compound, space group, theory, result
VMoTe4, "P-6m2, No. 187", r²SCAN+rVV10, on-site magnetic moment m_V 1.18 μB
Na2CoU2(C2O4)6·4H2O, "P-1, No. 2", r²SCAN+U, on-site magnetic moment m_Co 2.65 μB; on-site magnetic moment m_U 1.75 μB
NiRh4Zn2Ge, "P4/mmm, No. 123", r2SCAN meta-GGA, on-site magnetic moment m_Ni 1.19 μB; on-site magnetic moment m_Rh 0.33 μB
CeV2F8, C2/m, r²SCAN+U, on-site magnetic moment m_Ce 0.94 μB
NiPd6Ag, "P4/mmm, No. 123", r2SCAN meta-GGA, on-site magnetic moment m_Ni 1.11 μB
Sr2PaH8, "Immm, No. 71", r2SCAN meta-GGA, on-site magnetic moment m_Pa 0.74 μB
CaEuAuBi, "F-43m, No. 216", r²SCAN+rVV10, on-site magnetic moment m_Eu 6.88 μB; on-site magnetic moment m_Bi -0.06 μB
ScHfZr2, "R3m, No. 160", r2SCAN meta-GGA, on-site magnetic moment m_Sc 0.31 μB; on-site magnetic moment m_Hf 0.04 μB
Mn2PdPt5, "Pbam, No. 55", r2SCAN meta-GGA, on-site magnetic moment m_Mn 4.07 μB; on-site magnetic moment m_Pd 0.24 μB
MnNi2Au, P4/mmm, r2SCAN meta-GGA, on-site magnetic moment m_Mn 3.86 μB; on-site magnetic moment m_Ni 0.72 μB; on-site magnetic moment m_Au 0.12 μB
La2AgIn, "P4/mmm, No. 123", r2SCAN meta-GGA, on-site magnetic moment m_La 0.10 μB
TaRu2Te6, C2/m, r²SCAN+rVV10, on-site magnetic moment m_Ru 0.06 μB; on-site magnetic moment m_Ta 0.12 μB
MnScSn2Te5, Cmc21, r²SCAN+rVV10, on-site magnetic moment m_Mn 4.13 μB; on-site magnetic moment m_Sc 0.04 μB
KNiInF6, "P-31c, No. 163", r²SCAN+U, on-site magnetic moment m_Ni 1.75 μB
Ni6GaAl, "P4/mmm, No. 123", r2SCAN meta-GGA, on-site magnetic moment m_Al -0.03 μB
C30H32N6NiO4P2S4, P-1, r²SCAN+rVV10, on-site magnetic moment m_Ni 1.49 μB
GdIrH3, Cmcm, r2SCAN meta-GGA, on-site magnetic moment m_Gd 6.89 μB
LaNi4Zn, "F-43m, No. 216", r2SCAN meta-GGA, on-site magnetic moment m_La -0.05 μB; on-site magnetic moment m_Ni 0.26 μB
Sr8Ag2P, C2/m, r²SCAN+rVV10, on-site magnetic moment m_P 0.03 μB
CsMgVBr6, "C2, No. 5", r²SCAN+U+rVV10, on-site magnetic moment m_V 1.85 μB
Ni5Ir2GaSi2, P4/mbm, r2SCAN meta-GGA, on-site magnetic moment m_Ir 0.08 μB
Cs3EuF7, "Cm, No. 8", r2SCAN meta-GGA, on-site magnetic moment m_Eu 5.48 μB
Rb2LaHgF8, "P-1, No. 2", r2SCAN meta-GGA, on-site magnetic moment m_Hg 0.32 μB
Co2Pd5Pt4, "P2/m, No. 10", r2SCAN meta-GGA, on-site magnetic moment m_Co 2.32 μB
Cs2CeNp2Se6, C2/m, r²SCAN+rVV10, on-site magnetic moment m_Ce 0.65 μB; on-site magnetic moment m_Np 3.56 μB
MnFeB, "Pnma, No. 62", r2SCAN meta-GGA, on-site magnetic moment m_Mn 2.83 μB; on-site magnetic moment m_Fe 1.99 μB; on-site magnetic moment m_B -0.24 μB
In2NpBr6, "P21/c, No. 14", r²SCAN+U, on-site magnetic moment m_Np 3.00 μB
Cr2SeSCl2, "Pmm2, No. 25", r²SCAN+rVV10, on-site magnetic moment m_Se -0.14 μB; on-site magnetic moment m_S -0.13 μB
europium(II) borohydride (Eu(BH4)2), "Pbcn, No. 60", r2SCAN meta-GGA, on-site magnetic moment m_Eu 6.75 μB
Gd3MoO7, "Pnma, No. 62", r²SCAN+U, on-site magnetic moment m_Mo 0.52 μB
Ti4VS8, R-3m, r2SCAN meta-GGA, on-site magnetic moment m_V 2.10 μB